Computed values

compound	space group	theory	result
cubic barium titanium tantalum oxide (Ba₂TiTaO₆)	Fm3̄m, No. 225	r2SCAN meta-GGA	cell volume V 532.8 Å³; number of atoms in the cell 40
CsAlTiO4	Imm2	r2SCAN meta-GGA	cell volume V 515.2 Å³; number of atoms in the cell 28
monoclinic intermetallic Zr₅TaRu₈Ga₂	P2/m, No. 10	r2SCAN meta-GGA	cell volume V (Z = 1) 258.4 Å³
rock-salt NbC	Fm-3m	PET-OMat-S (machine-learned potential)	cell volume V 91.41 Å³; number of atoms in the cell 8
rhombohedral intermetallic Ru₃PtGa₄	R3̄m, No. 166	SevenNet-l3i5 (machine-learned potential)	cell volume V (hexagonal axes) 341.7 Å³; number of atoms in the cell 24
WSb2O8	Pc	r2SCAN+rVV10	cell volume V (Z = 2) 255.9 Å³
orthorhombic barium strontium aluminum germanide (BaSrAl₄Ge₄)	Cmmm, No. 65	SOGGA11	cell volume V 486.9 Å³; number of atoms in the cell 20
tetragonal intermetallic AgAl₅	P4/mmm, No. 123	EAM (force field)	cell volume V 99.80 Å³; number of atoms in the cell 6
orthorhombic PNbO₄	Cmmm, No. 65	PET-OMat-S (machine-learned potential)	cell volume V 118.9 Å³; number of atoms in the cell 12
orthorhombic intermetallic ScPb	Cmcm, No. 63	TM	cell volume V (Z = 4) 197.9 Å³
rhombohedral PbZrO₃ (lead(II) zirconate)	R3̄c, No. 167	HSE06 hybrid DFT	cell volume V (hexagonal axes, Z = 6) 422.2 Å³; volume per atom 14.07 Å³
B20 manganese silicide	-	BLYP	cell volume V (Z = 4) 96.48 Å³